First-principles data

r2SCAN+rVV10 run on Sr3BiAs [P21/c] finished: size of the As NMR quadrupolar coupling CQ = 38.9 MHz, frequency of the uppermost As NQR line = 21.5 MHz